{"formula": "K2BaMg2Pb5", "sg": "Immm", "xc": "r2SCAN, with independent particles", "film's extinction coefficient k at 365 nm": 2.79, "film's refractive index n at 365 nm": 1.51}
{"formula": "pyrochlore Tl₂Mn₂O₇", "xc": "r2SCAN, with independent particles", "film's extinction coefficient k at 365 nm": 2.08, "film's refractive index n at 365 nm": 3.34}
{"formula": "monoclinic RbFeTi₃O₈", "sg": "Cm, no. 8", "xc": "r2SCAN+U with the gap of HSE06, with independent particles", "film's extinction coefficient k at 365 nm": 0.00, "film's refractive index n at 365 nm": 2.50}
{"formula": "Dy2Y2Ir3", "sg": "R-3m", "xc": "r2SCAN, with independent particles", "film's extinction coefficient k at 365 nm": 1.92, "film's refractive index n at 365 nm": 2.57}
{"formula": "cubic Cd₃ZnTe₄", "sg": "P-43m, no. 215", "xc": "r2SCAN+rVV10 with the gap of HSE06, with independent particles", "film's extinction coefficient k at 365 nm": 0.95, "film's refractive index n at 365 nm": 3.47}